Calculated properties

## Hf2Al2Si2C5 (R3m), neutral Al-on-Hf antisite (6-fold site), 44-atom cell
r²SCAN+SOC results
density of states within about 0.4 eV of the Fermi level: 0.120 states/eV per atom

## ZrMoSi (Pnma), -1% biaxial strain in the (100) plane
GAM results
density of states within about 0.4 eV of the Fermi level: 0.467 states/eV per atom
energy relative to the unstrained cell: 4.834 meV/atom
mean in-plane stress, positive in tension: -4.151 GPa

## Ni3S4 (#141), Mn_{Ni} (4-fold site), 1 out of 12
r2SCAN results
density of states within about 0.4 eV of the Fermi level: 0.554 states/eV per atom

## YRuIn3 (Pm-3m)
r²SCAN+rVV10 results
density of states within about 0.4 eV of the Fermi level: 0.411 states/eV per atom

## In5AlN5As (#1)
PBEsol results
density of states within about 0.4 eV of the Fermi level: 0.074 states/eV per atom

## Ti2GaC (#166), neutral V_{C}, 28-atom supercell
r²SCAN+SOC results
density of states within about 0.4 eV of the Fermi level: 0.484 states/eV per atom

## Sc2C (P-3m1), Si substituting for C, 1 in 9
HSE06 results
density of states within about 0.4 eV of the Fermi level: 0.585 states/eV per atom

## Mg4LaZn8 (#12), neutral V_{Zn} (site 2 of 4), 26-atom supercell
r²SCAN+SOC results
density of states within about 0.4 eV of the Fermi level: 0.322 states/eV per atom

## Ni4AuIn (F-43m), Hg substituting for Au, 1 in 4
r²SCAN-L results
remark: not the ground state; doubtful
density of states within about 0.4 eV of the Fermi level: 1.101 states/eV per atom